{"compound": "Hf4BN2", "space_group": "#166", "method": "DFT-r2SCAN", "density [g/cm³]": 12.78, "energy above competing phases [meV/atom]": 70, "cohesive energy [eV/atom]": 7.21, "states at Fermi level [per eV per atom]": 0.36}
{"compound": "La2Pt3ZnSi4", "space_group": "P-4m2", "method": "DFT-r2SCAN", "density [g/cm³]": 9.44, "energy above competing phases [meV/atom]": -27, "cohesive energy [eV/atom]": 5.58, "states at Fermi level [per eV per atom]": 0.34}
{"compound": "Ni3Au3Pd2 intermetallic", "space_group": "#21", "method": "DFT-r2SCAN", "density [g/cm³]": 14.02, "mean distance to the nearest neighbour [Å]": 2.676, "lattice constant a [Å]": 5.477, "lattice constant b [Å]": 7.738, "lattice constant c [Å]": 5.476, "mean distance from Ni to its 12 nearest neighbours [Å]": 2.732}
{"compound": "V6MoCr", "space_group": "Cmmm", "method": "DFT-r2SCAN", "density [g/cm³]": 7.03}